When CsK2Sb(331) (#225) is calculated with r²SCAN+rVV10, the E_surf is 0.35 J/m2.
When Cu2MnSn(111) (#225) (terminated by a half-occupied layer of Sn, with Cu beneath) is calculated with DFT-r2SCAN, the E_surf is 1.12 J/m2.